{"compound": "1T-Gd2CCl2", "space_group": "P-3m1", "method": "LDA+U", "max. atomic spin moment m_s [μB]": 6.886}
{"compound": "defect chalcopyrite CoGa2S4", "system": "↑↑ spin arrangement", "method": "PBE0", "max. atomic spin moment m_s [μB]": 2.473}
{"compound": "CuSnF6", "space_group": "P-1", "system": "-4.5% uniaxial strain along [010], other dimensions held", "method": "HSE", "max. atomic spin moment m_s [μB]": 0.866, "total energy per atom referenced to zero strain [meV/atom]": 3.251, "uniaxial stress (+ tensile, − compressive) [GPa]": -1.650}
{"compound": "tetragonal Sn2CoN2", "space_group": "I4/mmm, No. 139", "method": "r²SCAN", "remark": "doubtful", "max. atomic spin moment m_s [μB]": 2.000}